Calculations on monoclinic InSbS4 (P2/m, monoclinic) with r2SCAN+rVV10 yield a volume of the unit cell (6 atoms) of 138.2 Å³.

Calculations on tetragonal NiMg2Si2O7 (P-42_1m, tetragonal) with PBE+U yield a unit cell volume of 285.8 Å³ and a number of formula units Z of 2.

Calculations on trigonal Ga2In2MgSr (P-3m1, trigonal) with r2SCAN yield a cell volume of 146.3 Å³ and a number of formula units Z of 1.

With r2SCAN, we obtain for HoPt4 (Imma) a unit-cell volume of 339.2 Å³ and a number of formula units Z of 4.

With PBEsol, we obtain for trigonal Al3Ag2Ni (P3m1, trigonal) a volume of the conventional unit cell of 90.48 Å³ and a number of formula units Z of 1.

Calculations on trigonal Sn6Cu3Ni2Co (P3m1, trigonal) with PBEsol yield a volume of the unit cell of 208.9 Å³, a number of formula units Z of 1 and a volume per atom of 17.40 Å³.

With r2SCAN, we obtain for Ni4BP (P-6) a conventional cell volume (Z = 3) of 173.5 Å³.

With r2SCAN, we obtain for rhombohedral RaSr2P2O8 (R-3m, rhombohedral) a cell volume V (hexagonal axes) of 534.3 Å³, a number of atoms in the cell of 39 and a volume per atom of 13.70 Å³.